DFT results

formula & symmetry & method & result \\
\hline
LuSI & Pmmn & GGA-PBE & volume of the conventional unit cell (Z = 2) 221.8 Å³ \\
HgSn5Se6 & C2/m & r²SCAN & volume of the conventional unit cell (Z = 2) 639.0 Å³ \\
Mg4PbTe2Se3 & Cm & HSE06 & volume of the conventional unit cell 623.7 Å³; number of atoms in the cell 20; volume per atom 31.19 Å³ \\
FeAcO2 & R-3m & r2SCAN+U & volume of the conventional unit cell (hexagonal axes) 474.0 Å³; number of atoms in the cell 24; volume per atom 19.75 Å³ \\
Bi3La2Sr4O2 & I4/mmm & r2SCAN+rVV10 & volume of the conventional unit cell (Z = 2) 659.6 Å³ \\
LaPt & P63/mmc & rev-vdW-DF2 & volume of the conventional unit cell 107.7 Å³; number of formula units Z 2 \\
AlW2NbN4 & P3m1 & r²SCAN & volume of the conventional unit cell 93.85 Å³; number of atoms in the cell 8 \\
InScYN3 & I4mm & PET-OMat-S (machine-learned potential) & volume of the conventional unit cell 158.3 Å³; number of formula units Z 2 \\
InScTi2Ag2 & I4mm & HSE06 & volume of the conventional unit cell (24 atoms) 458.0 Å³; volume per atom 19.08 Å³ \\
Pd8O4BrCl7 & Pmm2 & r²SCAN & volume of the conventional unit cell (20 atoms) 402.8 Å³ \\
MoZrTi2Si4 & Pm & PET-OMAD-S (machine-learned potential) & volume of the conventional unit cell 119.6 Å³; number of formula units Z 1; volume per atom 14.95 Å³ \\
InCuCo2MnSi & R3m & r²SCAN & volume of the conventional unit cell (hexagonal axes, 36 atoms) 484.6 Å³; volume per atom 13.46 Å³ \\